Task: estimate the r2SCAN+rVV10 result for monoclinic Fr₂MnVS₄ (C2/c).
Answer: nearest neighbours (V–S) 2.20 Å, nearest neighbours (Mn–S) 2.35 Å and nearest neighbours (Fr–S) 3.55 Å